We ran DFT-r2SCAN on the dilute limit of Zn doping in B2Ni3 in P4/mbm and found that its Ni-site substitutional solution enthalpy of Zn is 0.10 eV, its Ni-site substitutional solution enthalpy of Zn at solute saturation is 0.42 eV and its ΔV per Zn-for-Ni substitution is 2.6 Å^3.